Formula & Space group & System & Method & Remark & Result \\
\hline
PdZr₃S₆ & R3̄, No. 148 & - & r²SCAN & - & mean Bader charge on palladium atoms 0.31 e; mean Bader charge on zirconium atoms 2.10 e; mean Bader charge on sulfur atoms -1.10 e \\
CaCoPdGe2 & I-4m2 & - & r²SCAN & metallic, and in good metals electrons carry most of the heat & bulk modulus divided by modulus of rigidity 1.91; longitudinal sound velocity v_L 4.89 km/s; S-wave velocity V_S 2.72 km/s; Debye velocity 3.03 km/s; θ_D 346 K; κ_L,min 0.85 W/m·K \\
V₂Co₃Ni & Cmmm, No. 65 & - & r²SCAN & - & magnetic moment 0.00 μ_B/atom \\
Ti₈C₄Bi & C2/m, No. 12 & - & r²SCAN & - & real part of the dielectric function at 633 nm 2.4; absorptive part ε_2 of the complex permittivity for 633 nm light 16 \\
V₁₂CrSn₃ & Pmmm, No. 47 & - & r²SCAN & - & elastic tensor component C44 60.7 GPa; elastic tensor component C55 46.3 GPa; elastic tensor component C66 60.7 GPa \\
NaRbZnS₂ & P3m1, No. 156 & - & HSE06 & - & CBM effective mass 0.25 m_0 \\
ZrCrSb & Pnma & +1.6% uniaxial strain along [010] & r2SCAN+rVV10 & - & mean atomic volume 19.8 A^3/atom \\
RbLiN2H4S2O6 & P-1 & - & r2SCAN shifted to the HSE06 gap & - & n(0) 1.54; ε_inf 2.37; refractive index at 589 nm 1.55; zero-frequency electronic birefringence Δn(0) 0.022; birefringence (λ = 589 nm) 0.022; Abbe no. 80 \\
Ti2MoTe6 & C2/m & - & r2SCAN+rVV10 & - & formation energy -0.59 eV atom⁻¹ \\
C₆H₄Cu₂N₄S₂ & P2₁/c, No. 14 & - & r2SCAN+SOC & The undoped crystal's own electrons and holes change the coefficient by 10 μV/K or more up to 10¹⁹ per cm³ at 900 K, and the second set's often at heavier doping and lower temperature too. Those values hang on the gap, and on giving electrons and holes the same relaxation time. r2SCAN usually makes a gap too narrow. HSE06 gives these bands a gap of 2.05 eV & S (undoped, 600 K) 504 μV K⁻¹; S (undoped, 900 K) 416 μV K⁻¹ \\
Rb₂CoMnBr₆ & P1̄, No. 2 & - & r2SCAN+U+rVV10 & - & magnetisation μ_0M 0.081 T \\
Er₃CrS₆ & Pnnm, No. 58 & evaluated at temperature T = 600 K & r²SCAN & - & median free path ℓ of the phonons that carry heat 10 nm; median group velocity of heat-carrying phonons 2.3 km/s; median τ_ph (heat carriers) 4.6 ps \\
TlInS & Cmcm, No. 63 & (001)-plane biaxial strain: -2.4%, cell clamped out of plane & r²SCAN & - & lowest q = 0 optical phonon frequency ν_opt (minus sign if imaginary) 31.34 cm⁻¹ \\
YScRuIn & P4mm, No. 99 & - & r²SCAN & - & interband ε_2 at 0.5 eV 37; interband ε_2 at 0.75 eV 14; interband ε_2 at 1 eV 21; interband ε_2 at 1.25 eV 31; interband ε_2 at 1.5 eV 28; interband ε_2 at 2 eV 19 \\
Mg₅AgIn & P4/mmm, No. 123 & - & r²SCAN & - & formation energy -0.06 eV atom⁻¹ \\
Cr₂Ni₅Rh₂ & C2/m, No. 12 & - & r²SCAN & - & bulk modulus K 199 GPa \\
YMg₆Cu₆ & Immm, No. 71 & - & r²SCAN & - & mean atomic volume 16.5 A^3/atom \\
Y₄Ni₃Pt(101) slab & Pm, No. 6 & terminated by half a plane of Y, with Y, Y, Ni and Pt beneath & r²SCAN & - & work function Φ 2.82 eV \\
amorphous Sb28Si27Se35Te10 & - & - & r2SCAN+rVV10 & a learned potential made the glass; this method failed its lab check; its conductivities tend to be low & Allen–Feldman κ at 100 K 0.125 W/m·K; Allen–Feldman κ at 150 K 0.132 W/m·K; Allen–Feldman κ at 200 K 0.135 W/m·K; Allen–Feldman κ at 250 K 0.137 W/m·K; Allen–Feldman κ at 400 K 0.139 W/m·K; Allen–Feldman κ at 500 K 0.140 W/m·K \\
Sc3Co2Ge3 & Cmcm & - & r²SCAN & - & 4p-projected electron count per Ge site in the occupied bands 3.3; mean energy of the filled germanium 4p states measured from the Fermi level -3.19 eV \\
Ga₇AlAs₇Sb & R3m, No. 160 & neutral Sb_Ga (site 3 of 7), 48 atoms per supercell & r2SCAN+rVV10 & doubtful & net magnetic moment of the simulation cell (spin only) 0.156 μ_B; maximum site-projected spin moment 0.022 μ_B \\
C₁₃H₇CdNO₅ & P1̄, No. 2 & - & r2SCAN+rVV10 & - & calculated E_g 3.17 eV \\
NaSH & P2₁/m, No. 11 & - & r²SCAN & - & rms atomic displacement of sodium per Cartesian direction at 298 K 0.175 Å; rms atomic displacement of hydrogen per Cartesian direction at 298 K 0.252 Å; rms atomic displacement of sulfur per Cartesian direction at 298 K 0.149 Å \\
Pt₅SnSb & P4/mmm, No. 123 & - & r²SCAN & - & mean atomic volume 17.6 A^3/atom \\
BaCrTeO₆ & C2, No. 5 & evaluated at temperature T = 300 K & r²SCAN & - & upper cut-off frequency enclosing 50% of the integrated spectral thermal conductivity κ(ω) for 100 nm grains 65 cm⁻¹; upper cut-off frequency enclosing 90% of the integrated spectral thermal conductivity κ(ω) for 100 nm grains 233 cm⁻¹ \\
Ba₂AgZn₄Al₃ & P4̄m2, No. 115 & - & r²SCAN & - & mean atomic volume 22.7 A^3/atom \\
Hf3C2 & Fddd & (010) surface & r²SCAN & - & surface energy per unit area 2.09 J m⁻² \\
Hf2VZn & P4/mmm & neutral Zn-on-V antisite, 32-atom cell & PBEsol & doubtful & electronic density of states near the Fermi level (within about 0.4 eV) 1.206 states/eV per atom; spin polarisation in the vicinity of the Fermi level -1.97 %; net magnetic moment of the simulation cell (spin only) 1.747 μ_B; maximum site-projected spin moment 0.911 μ_B \\
ScAg₄ & I4/m, No. 87 & - & r²SCAN & - & perceptual lightness L* 80; CIELAB a* -2; color parameter b* 7; CIELAB chroma 7 \\
Hf₃Si₂(100) (P4/mbm)/CdS(112̄0) (P6₃mc) & - & - & r2SCAN+rVV10 & this method failed a lab check: work of separation & W_sep 2.29 J m⁻² \\
KNiPO₄ & Pna2₁, No. 33 & - & r2SCAN+U & - & calculated minimum direct band gap 3.55 eV \\
Y₂Ni₂Zn & Immm, No. 71 & applied [100]–[010] shear of +0.75% & PET-OMat-S (machine-learned potential) & - & strain energy E_s 0.161 meV/atom; shear stress 0.374 GPa \\